DFT results

TcLi8 [R-3, No. 148]; r²SCAN; cell volume (hexagonal axes, Z = 3): 489.5 Å³
Al2BeTe3Se [P1, No. 1]; r²SCAN; cell volume: 192.5 Å³; number of atoms in the cell: 7
Fe6Nb7B8 [P6/m, No. 175]; r²SCAN; cell volume: 228.9 Å³; number of atoms in the cell: 21
MgHgSe2 [P3m1, No. 156]; GGA-PBE; cell volume: 115.3 Å³; number of formula units Z: 1
TaVPt4Ni2 [C222]; GGA-PBEsol; cell volume: 221.4 Å³; number of atoms in the cell: 16
NiMg2Sc2 [I4/mmm, No. 139]; r²SCAN; cell volume: 201.0 Å³; number of formula units Z: 2
ordered Ge0.8Sn0.1Si0.1 [Cm, No. 8]; GFN1-xTB (tight binding); cell volume: 494.9 Å³; number of atoms in the cell: 20
LiO2Cl [Cmcm, No. 63]; rev-vdW-DF2; cell volume: 222.0 Å³; number of formula units Z: 4; volume per atom: 13.88 Å³
WTiO5 [Pm, No. 6]; r²SCAN; cell volume: 167.5 Å³; number of formula units Z: 2; volume per atom: 11.96 Å³
ReTeS [F-43m, No. 216]; r²SCAN; cell volume: 1040 Å³; number of formula units Z: 16; volume per atom: 21.67 Å³
InFeCu2Se4 [P-4m2, No. 115]; r²SCAN; cell volume: 182.2 Å³; number of formula units Z: 1
ordered In0.5Ga0.25Al0.25N [Ama2, No. 40]; GGA-PBEsol (remark: doubtful: it relaxed to a cell whose proportions differ from the given one's by over 8%); cell volume: 417.9 Å³; number of atoms in the cell: 32
SnNiCe [P63/mmc, No. 194]; r²SCAN; cell volume (Z = 2): 132.0 Å³
ordered In0.5Al0.5P0.75Sb0.25 [Cmm2, No. 35]; PET-OMAD-S (machine-learned potential); cell volume: 396.1 Å³; number of atoms in the cell: 16
chalcopyrite-type ZnGeP2; SevenNet-l3i5 (machine-learned potential); cell volume: 328.4 Å³; number of formula units Z: 4
RbCdHfF7 [Cmcm]; r²SCAN; cell volume (40 atoms): 640.4 Å³; volume per atom: 16.01 Å³